DFT results

formula  space group  case  theory  result  experimental value
AlSb  -  +3% biaxial strain in the (001) plane  PBEsol on HSE06 bands + SOC  directionally averaged electron mobility at 300 K 568.5 cm2/V·s; average electron mobility μ_e parallel to the strain plane at 300 K 744.8 cm2/V·s; electron mobility perpendicular to the strained plane at 300 K 215.8 cm2/V·s; μ_p at 300 K (isotropic average) 1376 cm2/V·s; hole mobility at 300 K averaged over directions in the strained plane 1051 cm2/V·s; out-of-plane hole mobility at 300 K (normal to the strain plane) 2025 cm2/V·s  unstrained AlSb (F-43m): electron mobility = 200 cm²/(V s) (298 K); unstrained AlSb (zincblende, F-43m): hole mobility = 0.04 m²/(V s), or 400 cm²/(V s) (298 K)
zinc-blende ZnS  -  at 2.5 GPa  PBEsol on HSE06 bands + SOC  directionally averaged electron mobility at 300 K 478.8 cm2/V·s; μ_p at 300 K (isotropic average) 54.54 cm2/V·s  ZnS (cubic, -43m, F-43m): electron mobility = 165 cm²/(V s) (300 K, undoped); ZnS (cubic, F-43m) at ambient pressure: hole mobility = 0.001 m²/(V s) (298 K)
GaBNP  P3m1, No. 156  +3.6% biaxial strain in the (0001) plane  PBEsol on HSE06 bands + SOC  directionally averaged electron mobility at 300 K 800.3 cm2/V·s; average electron mobility μ_e parallel to the strain plane at 300 K 718.2 cm2/V·s; electron mobility perpendicular to the strained plane at 300 K 964.6 cm2/V·s; μ_p at 300 K (isotropic average) 155.3 cm2/V·s; hole mobility at 300 K averaged over directions in the strained plane 197.9 cm2/V·s; out-of-plane hole mobility at 300 K (normal to the strain plane) 70.19 cm2/V·s  -
ZnSiN2  R-3m, No. 166  -1.5% uniaxial strain along [1-100]  PBEsol on HSE06 bands + SOC  directionally averaged electron mobility at 300 K 137.9 cm2/V·s; electron mobility along the stress direction at 300 K 119.7 cm2/V·s; average electron mobility perpendicular to the stress at 300 K 147.0 cm2/V·s  -